Within harmonic phonons (r2SCAN+U, with PBEsol+U's Born charges), BiMnO3 in Pnma is found to have a ratio of upper to lower edge of the lowest phonon band gap (r2SCAN+U, 1 if no gap) of 1, a vibrational zero-point energy at the r2SCAN+U level of 52.7 meV per atom, a vibrational entropy at 298 K (r2SCAN+U) of 122.5 J/(mol K) and a vibrational heat capacity Cv at 298 K from r2SCAN+U harmonic phonons of 104.0 J/(mol K).
Within r²SCAN, CrIr3Rh in Cm is found to have an energy above the hull (EAH) of 66 meV per atom, an atomization energy per atom of 6.19 eV/atom, a total density of states (TDOS) at EF of 0.83 per eV per atom, an unenhanced Sommerfeld coefficient γ of 9.80 mJ/(mol K²), a crystal density of 17.54 g/cm3 and a formation energy with SOC of -0.139 eV/atom.